With r2SCAN+rVV10, we obtain for Y8AsP3Te3 (space group R-3m) a field gradient Vzz (As) of 0.51 ×10²¹ V/m², a field gradient's asymmetry (As) of 0.00, a quadrupole coupling size (As) of 3.87 MHz, a highest NQR line (As) of 1.94 MHz, a field gradient Vzz (P) of 0.58 ×10²¹ V/m² and a field gradient's asymmetry (P) of 0.06.
Calculations on Ni5As (space group Cmmm) with r2SCAN yield a field gradient Vzz (As) of 0.68 ×10²¹ V/m², a field gradient's asymmetry (As) of 0.55, a quadrupole coupling size (As) of 5.08 MHz and a highest NQR line (As) of 2.67 MHz.
With r2SCAN, we obtain for MgPd5Se (space group P4/mmm) a field gradient Vzz (Mg) of -0.05 ×10²¹ V/m², a field gradient's asymmetry (Mg) of 0.00, a quadrupole coupling size (Mg) of 0.248 MHz, a highest NQR line (Mg) of 0.074 MHz, a field gradient Vzz (Se) of 1.02 ×10²¹ V/m² and a field gradient's asymmetry (Se) of 0.00.
With r2SCAN, we obtain for SrScPt2In (space group I-4m2) a field gradient Vzz (Sr) of 7.46 ×10²¹ V/m², a field gradient's asymmetry (Sr) of 0.00, a quadrupole coupling size (Sr) of 55.0 MHz, a highest NQR line (Sr) of 9.17 MHz, a field gradient Vzz (Sc) of 2.15 ×10²¹ V/m² and a field gradient's asymmetry (Sc) of 0.00.
Calculations on Y2RuZn3 (space group R-3m) with r2SCAN yield a field gradient Vzz (Y) of 3.45 ×10²¹ V/m², a field gradient's asymmetry (Y) of 0.00, a field gradient Vzz (Ru) of 1.48 ×10²¹ V/m², a field gradient's asymmetry (Ru) of 0.00, a quadrupole coupling size (Ru) of 16.5 MHz and a highest NQR line (Ru) of 4.94 MHz.
Calculations on Sr2ScSnO6 (space group Fm-3m) with r2SCAN yield a field gradient Vzz (Sr) of 0.00 ×10²¹ V/m², a field gradient Vzz (Sc) of 0.00 ×10²¹ V/m², a field gradient Vzz (Sn) of 0.00 ×10²¹ V/m², a field gradient Vzz (O) of 1.25 ×10²¹ V/m², a field gradient's asymmetry (O) of 0.00 and a quadrupole coupling size (O) of 0.773 MHz.
Calculations on Ni5PdCu6 (space group Immm) with r2SCAN yield a field gradient Vzz (Pd) of -2.47 ×10²¹ V/m², a field gradient's asymmetry (Pd) of 0.50, a quadrupole coupling size (Pd) of 39.4 MHz and a highest NQR line (Pd) of 11.3 MHz.
With r2SCAN, we obtain for SrAcPt2 (space group Amm2) a field gradient Vzz (Sr) of -1.45 ×10²¹ V/m², a field gradient's asymmetry (Sr) of 0.35, a quadrupole coupling size (Sr) of 10.7 MHz, a highest NQR line (Sr) of 1.77 MHz, a field gradient Vzz (Ac) of 5.08 ×10²¹ V/m² and a field gradient's asymmetry (Ac) of 0.84.
Calculations on AgHgRhCl6 (space group P-31c) with r2SCAN yield a field gradient Vzz (Ag) of -1.30 ×10²¹ V/m², a field gradient's asymmetry (Ag) of 0.00, a field gradient Vzz (Rh) of -0.16 ×10²¹ V/m², a field gradient's asymmetry (Rh) of 0.00, a field gradient Vzz (Cl) of -17.1 ×10²¹ V/m² and a field gradient's asymmetry (Cl) of 0.91.
Calculations on MgCoSn3 (space group C2/m) with r2SCAN yield a field gradient Vzz (Mg) of 2.13 ×10²¹ V/m², a field gradient's asymmetry (Mg) of 0.65, a quadrupole coupling size (Mg) of 10.3 MHz, a highest NQR line (Mg) of 2.88 MHz, a field gradient Vzz (Co) of 1.88 ×10²¹ V/m² and a field gradient's asymmetry (Co) of 0.36.
Calculations on RbAg2Br2Cl (space group P21/m) with r2SCAN+rVV10 yield a field gradient Vzz (Cl) of 7.26 ×10²¹ V/m², a field gradient's asymmetry (Cl) of 0.76, a quadrupole coupling size (Cl) of 14.3 MHz and a highest NQR line (Cl) of 7.83 MHz.
Calculations on CsK3S2 (space group P-4m2) with r2SCAN+rVV10 yield a field gradient Vzz (Cs) of -2.87 ×10²¹ V/m², a field gradient's asymmetry (Cs) of 0.00, a quadrupole coupling size (Cs) of 0.238 MHz, a highest NQR line (Cs) of 0.051 MHz, a field gradient Vzz (S) of 1.79 ×10²¹ V/m² and a field gradient's asymmetry (S) of 0.99.
With r2SCAN+rVV10, we obtain for Na6MnTe4 (space group P63mc) a field gradient Vzz (Mn) of 0.28 ×10²¹ V/m², a field gradient's asymmetry (Mn) of 0.03, a quadrupole coupling size (Mn) of 2.26 MHz and a highest NQR line (Mn) of 0.676 MHz.
With r2SCAN, we obtain for NaRu2O4 (space group Pnma) a field gradient Vzz (Na) of -0.21 ×10²¹ V/m², a field gradient's asymmetry (Na) of 0.61, a quadrupole coupling size (Na) of 0.538 MHz and a highest NQR line (Na) of 0.285 MHz.
Calculations on TbNiSb2 (space group P4/nmm) with r2SCAN yield a field gradient Vzz (Ni) of 1.08 ×10²¹ V/m², a field gradient's asymmetry (Ni) of 0.00, a quadrupole coupling size (Ni) of 4.25 MHz and a highest NQR line (Ni) of 2.12 MHz.
Calculations on FrCoTiOF5 (space group Imma) with r2SCAN+U yield a field gradient Vzz (Fr) of 4.23 ×10²¹ V/m², a field gradient's asymmetry (Fr) of 0.06, a field gradient Vzz (Co) of 8.90 ×10²¹ V/m², a field gradient's asymmetry (Co) of 0.71, a quadrupole coupling size (Co) of 90.4 MHz and a highest NQR line (Co) of 18.3 MHz.
Calculations on BaFeIrP2 (space group I-4m2) with r2SCAN yield a field gradient Vzz (P) of 2.15 ×10²¹ V/m² and a field gradient's asymmetry (P) of 0.21.
With r2SCAN, we obtain for V5Mo2Cr (space group Pbam) a field gradient Vzz (Mo) of -5.81 ×10²¹ V/m², a field gradient's asymmetry (Mo) of 0.85, a quadrupole coupling size (Mo) of 3.09 MHz, a highest NQR line (Mo) of 0.839 MHz, a field gradient Vzz (Cr) of 1.28 ×10²¹ V/m² and a field gradient's asymmetry (Cr) of 0.44.
Calculations on CaMnTeO6 (space group P312) with r2SCAN+U yield a field gradient Vzz (Ca) of -1.65 ×10²¹ V/m², a field gradient's asymmetry (Ca) of 0.00, a quadrupole coupling size (Ca) of 1.63 MHz, a highest NQR line (Ca) of 0.349 MHz, a field gradient Vzz (Mn) of 0.79 ×10²¹ V/m² and a field gradient's asymmetry (Mn) of 0.00.
With r2SCAN+rVV10, we obtain for C22H28N2O4 (space group P-1) a field gradient Vzz (N) of -7.24 ×10²¹ V/m², a field gradient's asymmetry (N) of 0.07, a quadrupole coupling size (N) of 3.58 MHz and a highest NQR line (N) of 2.75 MHz.
Calculations on BiFeIrO6 (space group P-31c) with r2SCAN+U yield a field gradient Vzz (Bi) of 19.8 ×10²¹ V/m², a field gradient's asymmetry (Bi) of 0.00, a quadrupole coupling size (Bi) of 202 MHz, a highest NQR line (Bi) of 33.7 MHz, a field gradient Vzz (Fe) of 0.85 ×10²¹ V/m² and a field gradient's asymmetry (Fe) of 0.00.
With r2SCAN, we obtain for Ti6In2Ge (space group P-62m) a field gradient Vzz (In) of 17.9 ×10²¹ V/m², a field gradient's asymmetry (In) of 0.03, a quadrupole coupling size (In) of 335 MHz, a highest NQR line (In) of 55.8 MHz, a field gradient Vzz (Ge) of -1.25 ×10²¹ V/m² and a field gradient's asymmetry (Ge) of 0.67.
Calculations on Ag6ZnAl3 (space group P21/m) with r2SCAN yield a field gradient Vzz (Zn) of 0.67 ×10²¹ V/m², a field gradient's asymmetry (Zn) of 0.37, a quadrupole coupling size (Zn) of 1.96 MHz and a highest NQR line (Zn) of 0.574 MHz.
With r2SCAN+rVV10, we obtain for LaCeH2Cl4 (space group P-6m2) a field gradient Vzz (La) of 11.6 ×10²¹ V/m², a field gradient's asymmetry (La) of 0.01, a quadrupole coupling size (La) of 57.8 MHz and a highest NQR line (La) of 12.4 MHz.
Calculations on LaYAuSi3 (space group Fmmm) with r2SCAN yield a field gradient Vzz (La) of -2.32 ×10²¹ V/m², a field gradient's asymmetry (La) of 0.04, a quadrupole coupling size (La) of 11.6 MHz, a highest NQR line (La) of 2.48 MHz and a field gradient Vzz (Y) of -1.52 ×10²¹ V/m².
Calculations on SrY5In3 (space group P63/mcm) with r2SCAN yield a field gradient Vzz (Sr) of 2.46 ×10²¹ V/m², a field gradient's asymmetry (Sr) of 0.00, a quadrupole coupling size (Sr) of 18.1 MHz, a highest NQR line (Sr) of 3.02 MHz, a field gradient Vzz (In) of -4.08 ×10²¹ V/m² and a field gradient's asymmetry (In) of 0.35.
With r2SCAN+rVV10, we obtain for AcBrClF (space group R3m) a field gradient Vzz (Ac) of 37.6 ×10²¹ V/m², a field gradient's asymmetry (Ac) of 0.00, a field gradient Vzz (Br) of 0.98 ×10²¹ V/m², a field gradient's asymmetry (Br) of 0.00, a quadrupole coupling size (Br) of 7.31 MHz and a highest NQR line (Br) of 3.66 MHz.
Calculations on Sr5Ca3CoFe7O24 (space group Cm) with r2SCAN+U yield a field gradient Vzz (Co) of 19.4 ×10²¹ V/m², a field gradient's asymmetry (Co) of 0.11, a quadrupole coupling size (Co) of 197 MHz and a highest NQR line (Co) of 42.1 MHz.
Calculations on RbCdFe2Br8 (space group C2/m) with r2SCAN+U+rVV10 yield a field gradient Vzz (Rb) of -3.70 ×10²¹ V/m², a field gradient's asymmetry (Rb) of 0.61, a quadrupole coupling size (Rb) of 12.0 MHz, a highest NQR line (Rb) of 6.33 MHz, a field gradient Vzz (Cd) of -1.71 ×10²¹ V/m² and a field gradient's asymmetry (Cd) of 0.02.
Calculations on Cs2CaCdBi2 (space group P-4m2) with r2SCAN+rVV10 yield a field gradient Vzz (Cs) of -2.18 ×10²¹ V/m², a field gradient's asymmetry (Cs) of 0.19, a quadrupole coupling size (Cs) of 0.181 MHz, a highest NQR line (Cs) of 0.039 MHz, a field gradient Vzz (Ca) of 0.26 ×10²¹ V/m² and a field gradient's asymmetry (Ca) of 0.00.
Calculations on YClF2 (space group Cmcm) with r2SCAN yield a field gradient Vzz (F) of -4.07 ×10²¹ V/m² and a field gradient's asymmetry (F) of 0.26.
With r2SCAN+rVV10, we obtain for scandium oxide fluoride (space group Pmmn) a field gradient Vzz (Sc) of 3.06 ×10²¹ V/m², a field gradient's asymmetry (Sc) of 0.30, a quadrupole coupling size (Sc) of 16.3 MHz, a highest NQR line (Sc) of 3.46 MHz, a field gradient Vzz (O) of 0.82 ×10²¹ V/m² and a field gradient's asymmetry (O) of 0.89.